First-principles data

crystal & space group & theory & remark & cell volume (hexagonal axes, Z = 3) [Å³] \\
\hline
Ni3O8 & R-3 & SevenNet-l3i5 (machine-learned potential) & not the ground state & 347.2 \\